CuBSeS (space group Cc) by r2SCAN + spin-orbit coupling → electrical conductivity per relaxation time σ/τ of the undoped material at 900 K 0.00019 ×10¹⁸ per Ω m s